{"compound": "rhombohedral HfTi₃S₈", "space_group": "R3̄m, rhombohedral", "method": "r2SCAN+D3(BJ)", "volume of the conventional unit cell (hexagonal axes) [Å³]": 735.7, "number of formula units Z": 3, "volume per atom [Å³]": 20.44}
{"compound": "cubic TiRuRhGe", "space_group": "F4̄3m, cubic", "method": "DFT-HSE06", "volume of the conventional unit cell [Å³]": 221.4, "number of formula units Z": 4}
{"compound": "Ni2VO3(PO4)", "space_group": "Cm", "method": "r2SCAN+U", "volume of the conventional unit cell [Å³]": 243.8, "number of atoms in the cell": 22, "volume per atom [Å³]": 11.08}
{"compound": "trigonal ZrTi", "space_group": "P3̄m1, trigonal", "method": "EAM (force field)", "volume of the conventional unit cell [Å³]": 82.37, "number of formula units Z": 2, "volume per atom [Å³]": 20.59}